With HSE06+SOC, we obtain for an Al0.25Ga0.75As0.0625Sb0.9375/GaSb heterostructure on a (001) GaSb substrate a conduction band offset (GaSb relative to Al0.25Ga0.75As0.0625Sb0.9375) of -0.102 eV, a valence band offset (Al0.25Ga0.75As0.0625Sb0.9375 relative to GaSb) of -0.135 eV, a calculated Eg(Al0.25Ga0.75As0.0625Sb0.9375) of 0.827 eV and a calculated Eg(GaSb) of 0.589 eV.

With HSE06+SOC, we obtain for GaN/Al0.5625Ga0.4375N on Al0.5625Ga0.4375N(10−10) a conduction band offset (Al0.5625Ga0.4375N relative to GaN) of 0.591 eV, a calculated Eg(GaN) of 3.39 eV and a calculated Eg(Al0.5625Ga0.4375N) of 4.48 eV.

With HSE06+SOC, we obtain for GaAs0.5P0.5/In0.125Al0.875P on GaP(001) a conduction band offset (In0.125Al0.875P relative to GaAs0.5P0.5) of -0.531 eV, a valence band offset (GaAs0.5P0.5 relative to In0.125Al0.875P) of 0.809 eV, a calculated Eg(GaAs0.5P0.5) of 1.816 eV and a calculated Eg(In0.125Al0.875P) of 2.093 eV.

With HSE06+SOC, we obtain for GaAs/In0.875Al0.125P on GaAs(001) a conduction band offset (In0.875Al0.125P relative to GaAs) of 0.018 eV, a valence band offset (GaAs relative to In0.875Al0.125P) of 0.394 eV, a calculated Eg(GaAs) of 1.304 eV and a calculated Eg(In0.875Al0.125P) of 1.716 eV.